Simulation summary

Compound & Symmetry & Theory & Cell volume per atom [Å³/atom] \\
\hline
K$_3$Pt$_4$In$_2$ & Imma & r²SCAN & 21.7 \\